First-principles data

La2Mo3O12 in C2/c | r²SCAN+U | total magnetic moment: 0.00 μB per formula unit
tetragonal MnMgSe2 in I41/amd | DFT (PBEsol) | total magnetic moment: 0.00 μB per formula unit
rhombohedral Ce2NBr in R-3m | DFT (r2SCAN) | total magnetic moment: 0.00 μB per formula unit
rhombohedral NiF3 in R-3c | r²SCAN+rVV10 | total magnetic moment: 1.0 μB per formula unit